Simulation summary

Compound & Space group & Method & Result \\
\hline
cubic RuMgLa$_{4}$ & F-43m, No. 216 & r2SCAN meta-GGA & average La Bader charge 0.68 e; average Mg Bader charge -0.65 e; average Ru Bader charge -1.93 e \\
trigonal WCrLaO$_{6}$ & P-31c, No. 163 & r²SCAN+U & average La Bader charge 2.31 e; average Cr Bader charge 1.88 e; average W Bader charge 3.21 e; average O Bader charge -1.23 e \\
monoclinic CoNaRbBr$_{4}$ & P2$_{1}$/m, No. 11 & r²SCAN+U+rVV10 & average Rb Bader charge 0.86 e; average Na Bader charge 0.89 e; average Co Bader charge 1.06 e; average Br Bader charge -0.70 e \\
CaAgZnF6 & P42nm & r2SCAN meta-GGA & average Ag Bader charge 1.28 e; average Ca Bader charge 1.69 e; average Zn Bader charge 1.54 e; average F Bader charge -0.75 e \\
tetragonal Al$_{2}$ZrSc$_{3}$ & P4/mmm, No. 123 & r2SCAN meta-GGA & average Sc Bader charge 1.23 e; average Zr Bader charge -0.84 e; average Al Bader charge -1.42 e \\
cubic Cu$_{3}$Zr$_{3}$O & Fd-3m, No. 227 & r2SCAN meta-GGA & average Zr Bader charge 1.29 e; average Cu Bader charge -0.78 e; average O Bader charge -1.52 e \\
orthorhombic SnGaIn$_{2}$Ba & Imm2, No. 44 & r2SCAN meta-GGA & average Ba Bader charge 1.30 e; average In Bader charge -0.21 e; average Ga Bader charge -0.31 e; average Sn Bader charge -0.57 e \\
monoclinic TlLiNa$_{2}$F$_{6}$ & P2$_{1}$/c, No. 14 & r2SCAN meta-GGA & average Na Bader charge 0.91 e; average Li Bader charge 0.92 e; average Tl Bader charge 1.90 e; average F Bader charge -0.77 e \\
orthorhombic PtMg$_{6}$ & Cmcm, No. 63 & r2SCAN meta-GGA & average Pt Bader charge -5.49 e \\
tetragonal CuNiNb$_{6}$ & I4/mmm, No. 139 & r2SCAN meta-GGA & average Nb Bader charge 0.31 e; average Ni Bader charge -1.01 e; average Cu Bader charge -0.82 e \\
tetragonal Tl$_{3}$Ho$_{5}$ & I4/mcm, No. 140 & r2SCAN meta-GGA & average Ho Bader charge 1.28 e; average Tl Bader charge -2.09 e \\
EuNi5 & P6/mmm & r2SCAN meta-GGA & average Eu Bader charge 1.34 e; average Ni Bader charge -0.27 e \\